- Zr4ON3 [Cmmm]: DFT (r2SCAN) C$_{44}$ 98.8 GPa, C$_{55}$ 194 GPa, C$_{66}$ 96.1 GPa
- Hf$_2$SSe$_5$Sn [Cm, #8]: HSE06+D3(BJ) calculated bandgap 0.44 eV